Crystal; Symmetry; System; Functional; Result
CaZn2Si2; I4/mmm; -; HSE06; lowest Γ-point phonon frequency excluding acoustic modes (imaginary reported as negative) -58.45 1/cm
SrAuAs; P63/mmc; -; HSE06; lowest Γ-point phonon frequency excluding acoustic modes (imaginary reported as negative) 50.65 1/cm
MgYPdRh; F-43m; -; LDA; lowest Γ-point phonon frequency excluding acoustic modes (imaginary reported as negative) 119.4 1/cm
Pb6CdSTe6; R3m; +1.5% biaxial (0001) strain at constant perpendicular cell length; r2SCAN; lowest Γ-point phonon frequency excluding acoustic modes (imaginary reported as negative) -34.61 1/cm
Pb2CuO2F2; I4/mmm; fixed Ba2CuO2F2 cell; HSE06; lowest Γ-point phonon frequency excluding acoustic modes (imaginary reported as negative) -104.3 1/cm
MoWSi4; Cmmm; -; PBEsol; lowest Γ-point phonon frequency excluding acoustic modes (imaginary reported as negative) 176.2 1/cm
MnAlSn; I4mm; -; LDA; lowest Γ-point phonon frequency excluding acoustic modes (imaginary reported as negative) 177.1 1/cm
K2TlCl3; Immm; +1.5% biaxial (100) strain at constant perpendicular cell length; PBEsol; lowest Γ-point phonon frequency excluding acoustic modes (imaginary reported as negative) 43.62 1/cm
Ba4Cd2Sb3P; Cm; on the lattice of Ba4Zn2Sb3P; PET-MAD-S 1.6 (machine-learned potential); lowest Γ-point phonon frequency excluding acoustic modes (imaginary reported as negative) 32.09 1/cm
Tl2Pb2S3; C2/m; -; rVV10; lowest Γ-point phonon frequency excluding acoustic modes (imaginary reported as negative) 35.87 1/cm
Ba3Sn2O7; Cmmm; -; r2SCAN; "lowest Γ-point phonon frequency excluding acoustic modes (imaginary reported as negative) 28.08 1/cm; direction-averaged optical dielectric constant 4.087; n_∞ (orientational average) 2.022"
ScAuS2; R3m; -; PBEsol; lowest Γ-point phonon frequency excluding acoustic modes (imaginary reported as negative) -63.54 1/cm